{"compound": "monoclinic Sc₄PTe₂Se", "space_group": "P2/m", "method": "r2SCAN", "hull distance [meV/atom]": 26, "cohesion energy [eV atom⁻¹]": 4.91, "density of states at the Fermi level [per eV per atom]": 0.49, "unrenormalised electronic heat capacity coefficient [mJ/(mol K²)]": 9.12, "volumetric mass density [g cm⁻³]": 5.05, "formation enthalpy with spin-orbit coupling [eV atom⁻¹]": -1.582}
{"compound": "orthorhombic SrMg₂Ga₆", "space_group": "Immm", "method": "r2SCAN", "hull distance [meV/atom]": 44, "cohesion energy [eV atom⁻¹]": 2.77, "density of states at the Fermi level [per eV per atom]": 0.27, "unrenormalised electronic heat capacity coefficient [mJ/(mol K²)]": 5.67, "volumetric mass density [g cm⁻³]": 4.90}
{"compound": "tetragonal La₂Pd₃Zn₄Al", "space_group": "P4̄m2", "method": "r2SCAN", "hull distance [meV/atom]": 58, "cohesion energy [eV atom⁻¹]": 3.59, "density of states at the Fermi level [per eV per atom]": 0.52, "unrenormalised electronic heat capacity coefficient [mJ/(mol K²)]": 12.2, "volumetric mass density [g cm⁻³]": 7.57}
{"compound": "monoclinic Cs₂HgZn₃F₁₂", "space_group": "C2/m", "method": "r2SCAN", "hull distance [meV/atom]": 5, "cohesion energy [eV atom⁻¹]": 3.25, "density of states at the Fermi level [per eV per atom]": 0.22, "unrenormalised electronic heat capacity coefficient [mJ/(mol K²)]": 9.2, "volumetric mass density [g cm⁻³]": 5.05, "formation enthalpy with spin-orbit coupling [eV atom⁻¹]": -2.315}
{"compound": "La3Co2(CN)2N", "space_group": "I4/mmm", "method": "r2SCAN", "hull distance [meV/atom]": 135, "cohesion energy [eV atom⁻¹]": 5.87, "density of states at the Fermi level [per eV per atom]": 0.27, "unrenormalised electronic heat capacity coefficient [mJ/(mol K²)]": 6.4, "volumetric mass density [g cm⁻³]": 7.42}
{"compound": "pararammelsbergite (NiAs₂)", "observed": "density 7.244 g/cm³ (pararammelsbergite, 298 K, X-ray diffraction)", "method": "r2SCAN", "hull distance [meV/atom]": 0.0, "cohesion energy [eV atom⁻¹]": 3.74, "density of states at the Fermi level [per eV per atom]": 0.14, "unrenormalised electronic heat capacity coefficient [mJ/(mol K²)]": 1.02, "volumetric mass density [g cm⁻³]": 7.20}
{"compound": "orthorhombic Sr₈InGa₂", "space_group": "Imm2", "method": "r2SCAN", "hull distance [meV/atom]": 20, "cohesion energy [eV atom⁻¹]": 2.33, "density of states at the Fermi level [per eV per atom]": 0.34, "unrenormalised electronic heat capacity coefficient [mJ/(mol K²)]": 8.9, "volumetric mass density [g cm⁻³]": 3.67}
{"compound": "tetragonal La₂AgZn₃Ge₄", "space_group": "P4̄m2", "method": "r2SCAN", "hull distance [meV/atom]": 13, "cohesion energy [eV atom⁻¹]": 3.58, "density of states at the Fermi level [per eV per atom]": 0.16, "unrenormalised electronic heat capacity coefficient [mJ/(mol K²)]": 3.7, "volumetric mass density [g cm⁻³]": 7.20}